Computed values

We ran LDA on Ti4N (Cmmm, no. 65) (remark: without LO-TO splitting) and found that its highest phonon wavenumber at q = 0 (without LO–TO splitting) is 627 1/cm.

We ran r²SCAN with HSE06's shift on a-In0.51Ga0.39Zn0.1O1.45 (remark: a learned potential made the glass) and found that its RI at 633 nm is 2.046.

When Ru7Mo3 (P-6m2, no. 187) is calculated with GGA-PBEsol, the D(E) averaged from about 0.2 eV below to about 0.2 eV above E_F is 0.936 states/eV per atom.

When the (110) surface plane of Cu2Al2Te3S (C2, no. 5) (top layer Te, then Al, from the bulk band edges) is calculated with HSE, the VBM depth below vacuum is 5.77 eV.

We ran r²SCAN on Sn5S2SeTe2 (I4mm, no. 107) (remark: doubtful: the gap is so narrow that the bands may be inverted) and found that its harmonic average of the effective mass of holes over crystal directions is 0.234 m_0.

When Cr on V's site in V2O5 (Pnma) (site 4c at 0.37 0.25 0.02) is calculated with r²SCAN+rVV10 with HSE06 band edges (remark: further charges may be stable), the (0/+1) donor level above the valence band is 1.60 eV and the donor ionization energy (0/+1) is 1.96 eV.

When BaMgGa2Si (Imm2, no. 44) is calculated with r²SCAN, the mean net atomic charge of Ba from Bader analysis is 1.19 e, the mean net atomic charge of Mg from Bader analysis is 1.47 e, the mean net atomic charge of Ga from Bader analysis is -0.65 e and the mean net atomic charge of Si from Bader analysis is -1.35 e.

We ran r²SCAN on the Bi 4f XPS peak of rhombohedral BiFeO3 (reference: bismuth, in space group 166) and found that its binding energy relative to the valence band maximum is 157.36 eV, its core-level ΔE_b is 0.36 eV, its core-level shift in the initial-state approximation is -0.66 eV and its final-state screening contribution to the chemical shift is 1.02 eV.